At the r2SCAN meta-GGA level, tetragonal RhIrW2 (P4/mmm) shows a volume of the conventional unit cell of 59.07 Å³, a number of atoms in the cell of 4 and a volume per atom of 14.77 Å³. According to r2SCAN meta-GGA, trigonal YSi2Ge2 (P-3m1) has a volume of the conventional unit cell (Z = 1) of 100.5 Å³ and a volume per atom of 20.11 Å³. According to mBEEF, trigonal VTa2C3 (P-3m1) has a volume of the conventional unit cell of 61.57 Å³ and a number of formula units Z of 1. At the DFT (PBEsol) level, cubic Mo2NbW (Fm-3m) shows a volume of the conventional unit cell of 253.6 Å³ and a number of atoms in the cell of 16. According to r²SCAN+rVV10, rhombohedral Hf2AsSe2 (R-3m) has a volume of the conventional unit cell (hexagonal axes, 15 atoms) of 341.8 Å³ and a volume per atom of 22.79 Å³. According to r2SCAN meta-GGA, Fe2Co2B (Pmma) has a volume of the conventional unit cell (20 atoms) of 203.6 Å³. According to r2SCAN meta-GGA, orthorhombic NiCrV6 (Cmmm) has a volume of the conventional unit cell (Z = 2) of 200.6 Å³. At the r2SCAN meta-GGA level, Fe2CoNi3B3 (Fmmm) shows a volume of the conventional unit cell of 630.0 Å³ and a number of formula units Z of 8. According to r2SCAN meta-GGA, tetragonal Ta9Th (P4/nmm) has a volume of the conventional unit cell (20 atoms) of 387.0 Å³. According to PET-OMat-S (machine-learned potential), Ni3Cu4 (R3m) has a volume of the conventional unit cell (hexagonal axes) of 236.8 Å³, a number of atoms in the cell of 21 and a volume per atom of 11.28 Å³. According to DFT (PBE), orthorhombic PdCs2As2 (Cmcm) has a volume of the conventional unit cell of 711.8 Å³ and a number of atoms in the cell of 20. According to MACE-MPA-0+D3(BJ) (machine-learned potential), hexagonal YHBrI (P63mc) has a volume of the conventional unit cell of 193.8 Å³ and a number of formula units Z of 2.